Calculated properties

| Formula | Space group | Functional | Result |
|---|---|---|---|
| orthorhombic thallium titanyl phosphate | Pnna | r2SCAN | DOS effective mass m_d* of the conduction band 3.4 m_e; effective conduction band density of states (300 K) 1.6e+20 cm^-3; energy difference between the first and second conduction bands 0.00 eV; effective mass of a hole (m*_h) 1.4 m_e; m*_DOS,h 1.6 m_e; valence band effective density of states N_v at 300 K 4.9e+19 cm^-3 |
| rhombohedral Mn2Na2Cl3F3 | R32 | r2SCAN+U | DOS effective mass m_d* of the conduction band 0.48 m_e; effective conduction band density of states (300 K) 8.2e+18 cm^-3; energy separation to the next conduction band of the same spin 0.78 eV; effective mass of a hole (m*_h) 9.0 m_e; m*_DOS,h 13 m_e; valence band effective density of states N_v at 300 K 1.2e+21 cm^-3 |
| orthorhombic Ga2PbO4 | Ama2 | r2SCAN | DOS effective mass m_d* of the conduction band 2.5 m_e; effective conduction band density of states (300 K) 9.9e+19 cm^-3; energy difference between the first and second conduction bands 1.02 eV; effective mass of a hole (m*_h) 2.6 m_e; m*_DOS,h 7.3 m_e; valence band effective density of states N_v at 300 K 4.9e+20 cm^-3 |
| La4N2S3 | Pnnm | r2SCAN | DOS effective mass m_d* of the conduction band 1.1 m_e; effective conduction band density of states (300 K) 3e+19 cm^-3; energy difference between the first and second conduction bands 0.01 eV; effective mass of a hole (m*_h) 1.3 m_e; m*_DOS,h 2.7 m_e; valence band effective density of states N_v at 300 K 1.1e+20 cm^-3 |
| monoclinic FeBa2N2 | C2/m | r2SCAN | DOS effective mass m_d* of the conduction band 0.68 m_e; effective conduction band density of states (300 K) 1.4e+19 cm^-3; energy separation to the next conduction band of the same spin 1.08 eV; effective mass of a hole (m*_h) 1.5 m_e; m*_DOS,h 2.4 m_e; valence band effective density of states N_v at 300 K 9.6e+19 cm^-3 |
| Ag2Cr3NbS8 | C2 | r2SCAN | DOS effective mass m_d* of the conduction band 0.47 m_e; effective conduction band density of states (300 K) 8.1e+18 cm^-3; energy separation to the next conduction band of the same spin 0.11 eV; energy offset to the CBM of the other spin channel 0.03 eV; effective mass of a hole (m*_h) 0.58 m_e; m*_DOS,h 0.40 m_e |
| triclinic InCuNa2F8 | P-1 | r2SCAN | DOS effective mass m_d* of the conduction band 19 m_e; effective conduction band density of states (300 K) 2.1e+21 cm^-3; energy difference between the first and second conduction bands 4.13 eV; effective mass of a hole (m*_h) 13 m_e; m*_DOS,h 15 m_e; valence band effective density of states N_v at 300 K 1.5e+21 cm^-3 |
| tetragonal AcSrON | P4/mmm | r2SCAN | DOS effective mass m_d* of the conduction band 0.49 m_e; effective conduction band density of states (300 K) 8.6e+18 cm^-3; energy difference between the first and second conduction bands 1.46 eV; effective mass of a hole (m*_h) 0.59 m_e; m*_DOS,h 1.4 m_e; valence band effective density of states N_v at 300 K 4e+19 cm^-3 |
| Hg3GeO4 | P1 | r2SCAN+rVV10 | DOS effective mass m_d* of the conduction band 0.63 m_e; effective conduction band density of states (300 K) 1.3e+19 cm^-3; energy difference between the first and second conduction bands 1.94 eV; effective mass of a hole (m*_h) 1.4 m_e; m*_DOS,h 2.8 m_e; valence band effective density of states N_v at 300 K 1.2e+20 cm^-3 |
| HgSnTeO6 | P-31c | r2SCAN | DOS effective mass m_d* of the conduction band 0.22 m_e; effective conduction band density of states (300 K) 2.5e+18 cm^-3; energy difference between the first and second conduction bands 2.34 eV; effective mass of a hole (m*_h) 1.4 m_e; m*_DOS,h 7.6 m_e; valence band effective density of states N_v at 300 K 5.3e+20 cm^-3 |
| monoclinic TlCsAs | C2/m | r2SCAN+rVV10 | DOS effective mass m_d* of the conduction band 0.40 m_e; effective conduction band density of states (300 K) 6.4e+18 cm^-3; energy difference between the first and second conduction bands 0.49 eV; effective mass of a hole (m*_h) 0.47 m_e; m*_DOS,h 0.86 m_e; valence band effective density of states N_v at 300 K 2e+19 cm^-3 |
| rhombohedral Ag3TeSe3Cl | R3m | r2SCAN+rVV10 | DOS effective mass m_d* of the conduction band 0.86 m_e; effective conduction band density of states (300 K) 2e+19 cm^-3; energy difference between the first and second conduction bands 0.13 eV; effective mass of a hole (m*_h) 0.77 m_e; m*_DOS,h 0.72 m_e; valence band effective density of states N_v at 300 K 1.5e+19 cm^-3 |
| triclinic SrV2P4O14 | P-1 | r2SCAN+U | DOS effective mass m_d* of the conduction band 14 m_e; effective conduction band density of states (300 K) 1.2e+21 cm^-3; energy separation to the next conduction band of the same spin 0.04 eV; energy offset to the CBM of the other spin channel 1.25 eV; effective mass of a hole (m*_h) 11 m_e; m*_DOS,h 8.4 m_e |
| Ag7PSe6 argyrodite | - | r2SCAN | DOS effective mass m_d* of the conduction band 0.17 m_e; effective conduction band density of states (300 K) 1.8e+18 cm^-3; energy difference between the first and second conduction bands 0.27 eV; effective mass of a hole (m*_h) 1.9 m_e; m*_DOS,h 2.9 m_e; valence band effective density of states N_v at 300 K 1.2e+20 cm^-3 |
| triclinic C10H20O7 | P-1 | r2SCAN+rVV10 | DOS effective mass m_d* of the conduction band 1.6 m_e; effective conduction band density of states (300 K) 5.1e+19 cm^-3; energy difference between the first and second conduction bands 0.21 eV; effective mass of a hole (m*_h) 4.2 m_e; m*_DOS,h 8.8 m_e; valence band effective density of states N_v at 300 K 6.6e+20 cm^-3 |
| cubic SnIrZrLi | F-43m | r2SCAN | DOS effective mass m_d* of the conduction band 3.4 m_e; effective conduction band density of states (300 K) 1.6e+20 cm^-3; energy difference between the first and second conduction bands 0.00 eV; effective mass of a hole (m*_h) 0.76 m_e; m*_DOS,h 3.2 m_e; valence band effective density of states N_v at 300 K 1.4e+20 cm^-3 |
| Bi2Cu2HfO4Se2 | I4/mmm | r2SCAN | DOS effective mass m_d* of the conduction band 0.25 m_e; effective conduction band density of states (300 K) 3.1e+18 cm^-3; energy difference between the first and second conduction bands 0.82 eV; effective mass of a hole (m*_h) 0.89 m_e; m*_DOS,h 2.9 m_e; valence band effective density of states N_v at 300 K 1.2e+20 cm^-3 |
| tetragonal Gd2P3N7 | P-421m | r2SCAN | DOS effective mass m_d* of the conduction band 1.8 m_e; effective conduction band density of states (300 K) 6.1e+19 cm^-3; energy separation to the next conduction band of the same spin 0.11 eV; effective mass of a hole (m*_h) 1.5 m_e; m*_DOS,h 1.7 m_e; valence band effective density of states N_v at 300 K 5.8e+19 cm^-3 |
| Nd2AlO3N | I4mm | r2SCAN | DOS effective mass m_d* of the conduction band 0.36 m_e; effective conduction band density of states (300 K) 5.5e+18 cm^-3; energy difference between the first and second conduction bands 2.59 eV; effective mass of a hole (m*_h) 0.68 m_e; m*_DOS,h 2.3 m_e; valence band effective density of states N_v at 300 K 8.9e+19 cm^-3 |
| orthorhombic IrNiLiO4 | Imma | r2SCAN+U | DOS effective mass m_d* of the conduction band 0.94 m_e; effective conduction band density of states (300 K) 2.3e+19 cm^-3; energy separation to the next conduction band of the same spin 0.09 eV; energy offset to the CBM of the other spin channel 2.52 eV; effective mass of a hole (m*_h) 1.6 m_e; m*_DOS,h 1.4 m_e |
| Mn7F18 | P-1 | r2SCAN+U | DOS effective mass m_d* of the conduction band 4.0 m_e; effective conduction band density of states (300 K) 2e+20 cm^-3; energy separation to the next conduction band of the same spin 0.70 eV; energy offset to the CBM of the other spin channel 3.08 eV; effective mass of a hole (m*_h) 4.1 m_e; m*_DOS,h 6.1 m_e |
| monoclinic BaHI2 | C2/m | r2SCAN+rVV10 | DOS effective mass m_d* of the conduction band 0.93 m_e; effective conduction band density of states (300 K) 2.3e+19 cm^-3; energy difference between the first and second conduction bands 0.30 eV; effective mass of a hole (m*_h) 1.3 m_e; m*_DOS,h 1.4 m_e; valence band effective density of states N_v at 300 K 4.2e+19 cm^-3 |
| tetragonal Ca5As3F | I4/mcm | r2SCAN | DOS effective mass m_d* of the conduction band 1.3 m_e; effective conduction band density of states (300 K) 3.7e+19 cm^-3; energy difference between the first and second conduction bands 0.16 eV; effective mass of a hole (m*_h) 0.50 m_e; m*_DOS,h 0.95 m_e; valence band effective density of states N_v at 300 K 2.3e+19 cm^-3 |
| monoclinic UK2I2Br4 | C2/m | r2SCAN+U | DOS effective mass m_d* of the conduction band 8.8 m_e; effective conduction band density of states (300 K) 6.6e+20 cm^-3; energy separation to the next conduction band of the same spin 0.04 eV; effective mass of a hole (m*_h) 11 m_e; m*_DOS,h 6.8 m_e; valence band effective density of states N_v at 300 K 4.5e+20 cm^-3 |